First-principles data

Q: What does r²SCAN+rVV10 give for Ba3Pt2Zn2As4 (space group P-3m1)?
A: The volume is 24.8 Å³/atom.